Simulation summary

We ran GGA-PBEsol on monoclinic zinc tantalate (ZnTa2O6) in No. 12 and found that its lowest Γ-point phonon frequency excluding acoustic modes (imaginary reported as negative) is -116.1 cm^-1, its average electronic part of the relative permittivity is 4.644 and its static refractive index n(0) averaged over directions is 2.155.